1. CoFe3V2(PO4)6 (P1): r2SCAN+U computed E_g (direct) 1.27 eV
2. La5Al4Br4 (I4/mcm): r2SCAN+rVV10 real part ε_1 of the complex permittivity for 633 nm light 3.3, imaginary dielectric function ε_2(633 nm) 14
3. Nb6Si5 (Ibam): r²SCAN optical absorption per unit volume of a small spherical particle in water between 400 and 700 nm 12 μm²/μm³, optical absorption per unit volume of a small spherical particle in water between 700 and 1350 nm 5.0 μm²/μm³
4. CaPbTe2 (P4/mmm): optB86b-vdW mass density 6.28 g/cm³, formation energy with respect to competing phases 10 meV/atom
5. Zn2CdMgS4 (I-42m, No. 121): r2SCAN+rVV10 shear modulus G 25 GPa, modulus of elasticity in tension 66 GPa
6. Ga2SrTe4 (Cccm, No. 66): r2SCAN + spin-orbit coupling (remark: The undoped crystal's own electrons and holes change the coefficient by 10 μV/K or more up to 10¹⁸ per cm³ at 600 K and up to 10¹⁹ at 900 K, and the second set's often at heavier doping and lower temperature too. Those values, of which some even have their sign reversed, hang on the gap, and on giving electrons and holes the same relaxation time. r2SCAN usually makes a gap too narrow. HSE06 gives these bands a gap of 0.85 eV) Seebeck coefficient along c at zero doping and T = 300 K -707 μV/K, Seebeck coefficient along c at zero doping and T = 600 K -352 μV/K, Seebeck coefficient along c at zero doping and T = 900 K -243 μV/K
7. NiRhB (C2/m): r²SCAN bare intraband plasma frequency ħω_p 4.18 eV, minimum principal-axis bare plasma energy ħω_p,min 3.92 eV, lowest plasmon energy ħω_pl 22.44 eV, localized surface plasmon resonance quality factor −ε_1/ε_2 at 633 nm 0.15, solar absorptance α_s (opaque) 38 %, visible light transmission (VLT) through a 10 nm film 27 %
8. BeCd3Se4 (P-43m, No. 215), Al_Be defect, optimal growth conditions for forming the defect: r2SCAN+rVV10 with HSE06 band edges formation energy E_f of the defect with charge +1 for a Fermi level at the top of the valence band -1.72 eV, formation energy E_f of the defect with charge 0 for a Fermi level at the top of the valence band 0.38 eV
9. MgO (Fm-3m, No. 225), H_i–B_Mg: HSE06 M_tot (q = +2) 0 Bohr magnetons, M_tot (q = 0) 0 Bohr magnetons
10. melt-quenched amorphous Al0.5N0.5, As_Al defect: HSE06 (remark: this method missed its lab check in oxides; a learned potential made the glass; only 2 of 6 sites gave a value) standard deviation of the vertical +2 → +1 trap level above the valence band edge, taken over sites 0.84 eV
11. Sr3GeSe4 (Pmn21, No. 31): r2SCAN and r2SCAN+rVV10 electronic part of the relative permittivity (ε_el) 5.82, ionic dielectric constant ε_ion 30.6, optical refractive index 2.41, birefringence 0.100, sub-gap reflectivity R 0.171, electronic polarizability 34.6 Å³ per formula unit
12. Ag2BaSbSe4 (I222, No. 23): r2SCAN+rVV10 volume per atom 28.1 Å³/atom